Calculated properties

1. Be2Cd3SeS4 (No. 8): PBEsol lowest q = 0 optical phonon frequency ν_opt (minus sign if imaginary) 41.81 cm⁻¹, orientationally averaged electronic relative permittivity εr,∞ 6.247, polarization-averaged long-wavelength refractive index 2.499
2. LaHfN2I (No. 11), at 2 GPa: HSE06 lowest q = 0 optical phonon frequency ν_opt (minus sign if imaginary) 50.11 cm⁻¹
3. CaCdAsH (P63mc), +1% uniaxial strain along [11-20]: PBEsol lowest q = 0 optical phonon frequency ν_opt (minus sign if imaginary) 59.95 cm⁻¹
4. In2Al3As2Sb3 (No. 160), -4.5% biaxial strain in the (0001) plane: PBEsol lowest q = 0 optical phonon frequency ν_opt (minus sign if imaginary) 30.80 cm⁻¹
5. Li2GeTe3 (No. 44): PBEsol lowest q = 0 optical phonon frequency ν_opt (minus sign if imaginary) 13.28 cm⁻¹
6. Cs2GaH4F (No. 123): PBEsol lowest q = 0 optical phonon frequency ν_opt (minus sign if imaginary) 49.81 cm⁻¹, E_onset (α = 10 μm⁻¹) 3.637 eV, power reflection coefficient at 589 nm 10.58 %, refractive index n (λ = 589 nm) 1.964, k (589 nm) 0.020, refractive index n (λ = 193 nm) 1.805
7. CdIn2GeSbAs3 (No. 8), -0.75% uniaxial strain along [010]: SevenNet-l3i5 (machine-learned potential) lowest q = 0 optical phonon frequency ν_opt (minus sign if imaginary) 46.90 cm⁻¹
8. Ti6ZnTe2 (No. 189): PBEsol lowest q = 0 optical phonon frequency ν_opt (minus sign if imaginary) 91.45 cm⁻¹
9. Lu2CAt2 (No. 164): rVV10 lowest q = 0 optical phonon frequency ν_opt (minus sign if imaginary) 41.43 cm⁻¹
10. Mg3BN3 (P63/m), at 12 GPa: r2SCAN lowest q = 0 optical phonon frequency ν_opt (minus sign if imaginary) 262.0 cm⁻¹, isotropic average of the lattice thermal conductivity tensor at 300 K 27.78 W/(m K), lattice contribution to the thermal conductivity normal to the c axis at 300 K 26.65 W/(m K), lattice contribution to the c-axis thermal conductivity at 300 K 30.03 W/(m K), κl,avg (300 K, no isotope scattering) 29.02 W/(m K)
11. Ca2In2Se5 (P-3m1): PET-MAD-S 1.6+D3(BJ) (machine-learned potential) lowest q = 0 optical phonon frequency ν_opt (minus sign if imaginary) 23.50 cm⁻¹
12. MgPtPd2 (No. 123): PET-OMat-S (machine-learned potential) lowest q = 0 optical phonon frequency ν_opt (minus sign if imaginary) 117.5 cm⁻¹
13. In4NP2As (No. 8): GFN1-xTB (tight binding) lowest q = 0 optical phonon frequency ν_opt (minus sign if imaginary) 29.37 cm⁻¹
14. half-Heusler LuPdBi: HSEsol lowest q = 0 optical phonon frequency ν_opt (minus sign if imaginary) 121.0 cm⁻¹
15. Ga4SnBi2Se (No. 121), on the lattice of Ga4SnSb2Se: r2SCAN lowest q = 0 optical phonon frequency ν_opt (minus sign if imaginary) 38.28 cm⁻¹
16. Na2H2I3Br (No. 42): PET-OMat-S (machine-learned potential) lowest q = 0 optical phonon frequency ν_opt (minus sign if imaginary) -28.56 cm⁻¹